Computed values

1. Ti2PS10 (P21212): r²SCAN+rVV10 hole effective mass along the b axis 3.5 m0, hole mass parallel to the c-axis 4.5 m0, mh* (∥ a) 17 m0
2. C36H34O2 (P-1): r²SCAN+rVV10 hole effective mass along the b axis 3.0 m0, mh* (5° from a*) 12 m0